DFT results

optB88-vdW run on Ca4MgTe5 (Immm) finished: cell volume (Z = 2) = 627.4 Å³
LDA run on Ga2AlSbAs2 (P3m1) finished: unit cell volume = 145.4 Å³, number of atoms in the cell = 6
r²SCAN run on SrCa2Sb2 (Pnma) finished: unit cell volume (Z = 4) = 690.6 Å³, volume per atom = 34.53 Å³
r2SCAN+U run on NiFeVO4 (Imma) finished: cell volume = 294.0 Å³, number of atoms in the cell = 28, volume per atom = 10.50 Å³
PBE run on GaAl3As4 (P2/m) finished: volume of the unit cell (8 atoms) = 151.9 Å³
PBEsol run on BaBi3 (Pm-3m) finished: unit cell volume (Z = 1) = 129.8 Å³, volume per atom = 32.46 Å³
r²SCAN run on CdBr2 (Fm-3m) finished: cell volume V = 335.3 Å³, number of atoms in the cell = 12, volume per atom = 27.94 Å³
LDA run on WGaSe4 (C2/m) finished: cell volume = 492.5 Å³, number of atoms in the cell = 24